Computed values

V3BN (space group Cmcm, no. 63)
functional: DFT (r2SCAN)
magnetic moment per formula unit: 0.13 μB